MnAmOTe₂ (C2/m, No. 12) by r2SCAN meta-GGA -> magnetic moment at the Am site 5.71 μ_B, magnetic moment at the O site -0.07 μ_B
In3NpBr7 (Cm) by r²SCAN+rVV10 -> magnetic moment at the Np site 3.06 μ_B
KPuVBr₆ (P-31c, No. 163) by r²SCAN+U+rVV10 -> magnetic moment at the Pu site 4.82 μ_B, magnetic moment at the V site 2.59 μ_B
TiV₃Mn₄ (Pmmm, No. 47) by r2SCAN meta-GGA -> magnetic moment at the Ti site -0.89 μ_B
Nb₈Mn (I4/mmm, No. 139) by r2SCAN meta-GGA -> magnetic moment at the Mn site 3.16 μ_B
Bi₃SiO₇ (P6₃, No. 173) by r2SCAN meta-GGA -> magnetic moment at the Bi site 0.03 μ_B
RbCr₂Cl₆ (P-31m, No. 162) by r²SCAN+U+rVV10 -> magnetic moment at the Cr site 3.14 μ_B
Eu₂InNbO₆ (P2₁/c, No. 14) by r2SCAN meta-GGA -> magnetic moment at the Eu site 6.62 μ_B, magnetic moment at the Nb site 0.15 μ_B
Ce₆WO₁₂ (R-3, No. 148) by r²SCAN+U -> magnetic moment at the Ce site 0.79 μ_B, magnetic moment at the W site 0.46 μ_B
La₂NiAuN (P4/mmm, No. 123) by r2SCAN meta-GGA -> magnetic moment at the Ni site 0.44 μ_B, magnetic moment at the Au site 0.03 μ_B, magnetic moment at the N site 0.13 μ_B
La3Cr4AmO12 (Pm) by r²SCAN+U -> magnetic moment at the Am site 5.47 μ_B
CuMnGaTe4 (P4122) by r²SCAN+rVV10 -> magnetic moment at the Cu site -0.08 μ_B, magnetic moment at the Mn site 3.68 μ_B